Computed values

* tetragonal AgPb$_{4}$Te$_{4}$I (I4/m): r2SCAN+rVV10 volume of the conventional unit cell (Z = 2) 661.8 Å³
* tetragonal HfPd$_{2}$Cu (I4/mmm): r2SCAN unit-cell volume 122.0 Å³, number of formula units Z 2
* orthorhombic ordered Cd$_{0.75}$Zn$_{0.25}$Te$_{0.75}$S$_{0.25}$ (Pmm2): r2SCAN unit cell volume (8 atoms) 245.7 Å³
* SnWS2Se2 (P3m1): r2SCAN+rVV10 unit-cell volume (Z = 1) 131.6 Å³
* orthorhombic TiPtSi (Pnma): PBEsol unit-cell volume (Z = 4) 174.5 Å³
* orthorhombic Ca$_{2}$FeOsO$_{6}$ (Pca2$_{1}$): r2SCAN+U cell volume 456.0 Å³, number of formula units Z 4, volume per atom 11.40 Å³
* monoclinic Zn$_{3}$VSiN$_{5}$ (P2$_{1}$): r2SCAN unit cell volume 220.6 Å³, number of formula units Z 2
* trigonal In$_{3}$NPAs (P3m1): PBEsol volume of the unit cell (6 atoms) 138.6 Å³
* hexagonal NpCl$_{3}$ (P6$_{3}$/m): r2SCAN unit cell volume 205.0 Å³, number of atoms in the cell 8
* HfSi (Cmcm): r2SCAN unit-cell volume (Z = 4) 135.0 Å³
* hexagonal ordered LaTe$_{0.5}$S$_{0.5}$ (P6$_{3}$/mmc): PBEsol volume of the unit cell 227.8 Å³, number of atoms in the cell 8
* hexagonal ScTiRh (P$\bar{6}$2m): PBEsol unit cell volume (Z = 3) 157.8 Å³
* trigonal Mn$_{2}$OsC$_{6}$As$_{6}$ (P$\bar{3}$1m): HSE06 cell volume V 341.1 Å³, number of formula units Z 1
* tetragonal CuFeS$_{2}$ (I$\bar{4}$2d): BLYP volume of the unit cell 306.2 Å³, number of atoms in the cell 16, volume per atom 19.14 Å³
* antifluorite Mg$_{2}$Sn: r2SCAN conventional cell volume 309.1 Å³, number of formula units Z 4
* orthorhombic I (Ccce): r2SCAN+D3 unit-cell volume (40 atoms) 1651 Å³